{"formula": "Mo6AgPt", "sg": "Pm-3", "xc": "DFT (PBEsol)", "cell volume V [Å³]": 122.8, "number of formula units Z": 1}
{"formula": "In3VO6", "sg": "R3", "xc": "r2SCAN+U", "cell volume V (hexagonal axes) [Å³]": 362.4, "number of formula units Z": 3}
{"formula": "intermetallic HfZrAg", "sg": "I4mm, tetragonal", "xc": "r2SCAN meta-GGA", "cell volume V (6 atoms) [Å³]": 125.3}
{"formula": "LaZn2As2", "sg": "P-3m1", "xc": "r2SCAN meta-GGA", "cell volume V [Å³]": 110.0, "number of atoms in the cell": 5}
{"formula": "Ti6Al2C (titanium aluminum carbide)", "sg": "P-62m, hexagonal", "xc": "r2SCAN meta-GGA", "cell volume V (Z = 1) [Å³]": 135.3, "volume per atom [Å³]": 15.03}
{"formula": "o-lutetium manganite", "xc": "r2SCAN+U", "cell volume V (20 atoms) [Å³]": 220.2, "volume per atom [Å³]": 11.01}
{"formula": "MnIn7Ga24N32 (manganese indium gallium nitride)", "sg": "P-43m, cubic", "xc": "r2SCANh", "cell volume V (Z = 1) [Å³]": 777.6, "volume per atom [Å³]": 12.15}
{"formula": "BaSrTiSnO6", "sg": "I-4, tetragonal", "xc": "rigid-ion Morse (force field)", "remark": "doubtful", "cell volume V [Å³]": 261.6, "number of formula units Z": 2, "volume per atom [Å³]": 13.08}
{"formula": "Na6TiVO7", "sg": "Pc", "xc": "PBE+U", "cell volume V [Å³]": 457.2, "number of formula units Z": 2}
{"formula": "Mn4Rh3AuSb4 (manganese rhodium gold antimonide)", "sg": "P-43m, cubic", "xc": "LAK", "cell volume V [Å³]": 247.8, "number of formula units Z": 1, "volume per atom [Å³]": 20.65}
{"formula": "Mn3Al4Ge2", "sg": "C2", "xc": "r2SCAN meta-GGA", "cell volume V [Å³]": 255.6, "number of formula units Z": 2}
{"formula": "V2Cu", "sg": "Fmmm", "xc": "r2SCAN meta-GGA", "cell volume V [Å³]": 151.8, "number of atoms in the cell": 12, "volume per atom [Å³]": 12.65}